When CdMg2Pt3Zn2 [#71] is calculated with DFT-r2SCAN, the lowest optical phonon at the zone centre (negative if imaginary) is 69.30 cm⁻¹. When ZnZr2 [#63] is calculated with DFT-r2SCAN, the reflectance (450 nm) is 55 %, the reflectance (550 nm) is 54 %, the reflectance (633 nm) is 58 % and the reflectance (650 nm) is 59 %. We ran DFT-HSE06 on Heusler ScCu2In [Fm-3m] (-2% biaxial strain in the (001) plane) and found that its lowest optical phonon at the zone centre (negative if imaginary) is 121.4 cm⁻¹. When Ag2BaLaSb2 [#164] is calculated with r2SCAN+rVV10, the mean Bader basin volume (Ba) is 28.8 Å³, the mean Bader basin volume (La) is 23.8 Å³, the mean Bader basin volume (Ag) is 24.7 Å³ and the mean Bader basin volume (Sb) is 35.8 Å³. When NbPt9Ti2 [#123] is calculated with DFT-r2SCAN, the energy of formation is -0.8 eV/atom. We ran DFT-r2SCAN on ordered Ba0.5Sr0.5CaZnTe3 [#38] and found that its volume is 33 Å³/atom. When CeCuF8Na2 [#2] is calculated with r2SCAN+U, the energy above hull is 39 meV/atom and the density is 4.16 g/cm³. When neutral Cu at an interstitial site (Cu_i) in Ba2O6SnTi [#225] (cell size N_atoms = 30) is calculated with HSE03 (remark: doubtful), the net spin moment of the cell is 1 μB.